Calculated properties

AM05 predicts that AlYO3 (No. 167) has a conventional cell volume (hexagonal axes) of 301.9 Å³ and a number of atoms in the cell of 30.